| crystal | symmetry | functional | remark | result |
|---|---|---|---|---|
| K2AuSb | Cmcm, #63 | r²SCAN | - | ρ 4.85 g/cm3; formation energy with respect to competing phases -42 meV atom⁻¹; cohesive energy (E_coh) 2.54 eV per atom |
| Na2CuAsS4 | I-4, #82 | r²SCAN | - | ρ 2.93 g/cm3; formation energy with respect to competing phases 28 meV atom⁻¹; cohesive energy (E_coh) 3.28 eV per atom |
| ScTi2Mn | Pmmn, #59 | r²SCAN | - | ρ 4.38 g/cm3; formation energy with respect to competing phases 21 meV atom⁻¹; cohesive energy (E_coh) 4.20 eV per atom; density of states at the Fermi level 0.44 per eV per atom |
| TaNbW2BC | P1, #1 | r²SCAN | - | ρ 13.71 g/cm3; mean nearest-neighbour (NN) spacing 2.156 angstrom; length of lattice vector a 5.746 angstrom; b lattice parameter 5.748 angstrom; unit-cell parameter c 6.193 angstrom; average distance from C to its 6 nearest neighbors 2.167 angstrom |
| Mn2CoNi4Cu | I4/mmm, #139 | r²SCAN | - | ρ 8.49 g/cm3; formation energy with respect to competing phases 61 meV atom⁻¹; cohesive energy (E_coh) 4.33 eV per atom; density of states at the Fermi level 0.66 per eV per atom |
| Ni6Zn5Al | P2/m, #10 | r²SCAN | - | ρ 8.43 g/cm3; formation energy with respect to competing phases 0 meV atom⁻¹; cohesive energy (E_coh) 3.56 eV per atom; density of states at the Fermi level 0.29 per eV per atom |
| amorphous Si0.73Mg0.15Y0.12Ox | - | r2SCAN+rVV10 | a learned potential made the glass | mass density 2.809 g/cm3; tensile modulus 81.922 GPa; mean coordination of the cations 4.407; average bond length 1.811 angstrom; energy of formation from the elements -3.065 eV per atom |
| zinc-blende GeSi | - | r²SCAN | - | ρ 3.92 g/cm3; formation energy with respect to competing phases 13 meV atom⁻¹; cohesive energy (E_coh) 4.26 eV per atom |
| Bi2Si3O9 | P6_3/m, #176 | r2SCAN+rVV10 | - | ρ 5.68 g/cm3; formation energy with respect to competing phases 3 meV atom⁻¹; cohesive energy (E_coh) 5.72 eV per atom |
| GdZnTl | P6_3/mmc, #194 | r²SCAN | - | ρ 10.2 g/cm3 |
| AgMg2(PO4)2 | P21/c | r²SCAN | - | ρ 3.74 g/cm3; formation energy with respect to competing phases 16 meV atom⁻¹; cohesive energy (E_coh) 5.12 eV per atom |
| ZrTiVO6 | P2_1/c, #14 | r2SCAN+U | - | ρ 5.04 g/cm3 |